Simulation summary

AuBa2N (space group Cmcm)
functional: MACE-MPA-0 (machine-learned potential)
volume of the conventional unit cell: 457.8 Å³
number of atoms in the cell: 16